Computed values

At the r²SCAN level, Ba2SrOs3O12 (R-3m) shows a net magnetic moment of 0.00 μB/atom.

According to r2SCAN+rVV10, the 121Sb Mössbauer resonance in Ba<sub>2</sub>MgSb<sub>2</sub> (Ibam) has an isomer shift against InSb (Sb) of 1.28 mm/s, a quadrupole coupling (Sb) of 2.13 mm/s, a field gradient Vzz (Sb) of -4.85 ×10²¹ V/m² and a field gradient's asymmetry (Sb) of 0.88.

According to r²SCAN, SrMgPt<sub>2</sub>Sn (I-4m2) has a bulk modulus of 91 GPa.

At the r²SCAN level, KNa<sub>2</sub>Zn<sub>2</sub>F<sub>7</sub> (I4/mmm) shows a mean Bader basin volume (K) of 17.4 Å³, a mean Bader basin volume (Na) of 9.3 Å³, a mean Bader basin volume (Zn) of 8.1 Å³ and a mean Bader basin volume (F) of 15.1 Å³.

According to r²SCAN, LaPd<sub>4</sub>Ga<sub>2</sub>Al (R-3m) has an elastic constant (C11) of 188 GPa, an elastic constant (C12) of 105 GPa, an elastic constant (C13) of 77.4 GPa, an elastic constant (C33) of 145 GPa, an elastic constant (C44) of 33.9 GPa and an elastic constant (C14) of -3.5 GPa.

At the r²SCAN level, WO<sub>3</sub> (Pbcm) shows an elastic constant (C11) of 201 GPa, an elastic constant (C12) of 125 GPa, an elastic constant (C13) of 90.5 GPa, an elastic constant (C22) of 228 GPa, an elastic constant (C23) of 95.5 GPa and an elastic constant (C33) of 452 GPa.

According to r2SCAN+rVV10, face-centered cubic Pb(100) deposited on tetragonal TaAs(001) has a shortest distance across of 3.16 Å and a contact potential of -0.459 eV.

According to r²SCAN, TaNb2Ru5 (Pbam) has a bulk modulus of 265 GPa.

According to WC, Na<sub>2</sub>SnI<sub>4</sub> (Cmmm) has a volume of 37.5 Å³/atom.

At the r2SCAN+rVV10 level, CsRbSiO<sub>2</sub>S (C2/m) shows an electron mass (at 7° from a) of 0.35 m_e, an electron mass (along b) of 0.41 m_e and an electron mass (at 7° from the normal to the ab plane) of 0.47 m_e.

According to r2SCAN+rVV10, CaNiBi<sub>2</sub> (P4/nmm) has a permittivity at 633 nm (ε1) of -7.8 and a permittivity at 633 nm (ε2) of 8.6.

According to GGA-PBEsol, the (10-10) surface of CsCaI<sub>3</sub> (R-3c) (10.0-Å-thick slab) has a surface electron affinity of 2.23 eV.

At the r²SCAN level, AsP3O9 (Cc) shows a bulk over shear modulus of 1.34, a longitudinal sound speed of 4.68 km/s, a transverse sound speed of 2.86 km/s, a mean sound speed of 3.16 km/s, a Debye temperature of 402 K and a minimum lattice thermal conductivity of 1.1 W/(m K).

According to r²SCAN, RuGa<sub>2</sub> (Fddd) (for T = 600 K) has a lattice thermal conductivity within one 100 nm grain (a) of 2.6 W/(m K), a lattice thermal conductivity within one 100 nm grain (b) of 2.2 W/(m K) and a lattice thermal conductivity within one 100 nm grain (c) of 4.1 W/(m K).

At the r²SCAN level, RbSH (P2<sub>1</sub>/m) shows a net magnetic moment of 0.00 μB/atom.

At the r2SCAN+rVV10 level, Ca<sub>3</sub>Cu<sub>2</sub>Zn<sub>2</sub>Bi<sub>4</sub> (P-3m1) shows an interband ε2 (3 eV) of 21 and an interband ε2 (5 eV) of 8.5.